First-principles data

Calculations on Na2TlSb [Fm-3m] with r²SCAN yield a heat of formation of -0.4 eV per atom.